Computed values

rhombohedral SiZrCN (R3m) | HSE06 hybrid DFT | unit cell volume (hexagonal axes) 121.1 Å³ | number of atoms in the cell 12 | volume per atom 10.09 Å³
monoclinic Ba₂Cr₂Ti₄O₁₃ (C2/m) | r2SCAN meta-GGA | volume of the conventional unit cell (42 atoms) 525.8 Å³